## GaZnRh₂Sc₄ (R-3m)
DFT (r2SCAN) results
electric field gradient V_zz at Ga: 0.00 ×10²¹ V/m²

## Y(NO3)3 (P21/c)
r²SCAN+rVV10 results
second-order elastic constant C44: 8.3 GPa
second-order elastic constant C55: 11.1 GPa
second-order elastic constant C66: 16.1 GPa
second-order elastic constant C15: -4.6 GPa
second-order elastic constant C25: -3.5 GPa
second-order elastic constant C35: -5.7 GPa

## Al₆Rh₃Ni₂Co (Pm)
DFT (r2SCAN) results
V/N: 12.5 Å³/atom

## PuRbGeSe₃ (P2₁/m)
r²SCAN+rVV10 results
magnetic moment: 0.83 μ_B/atom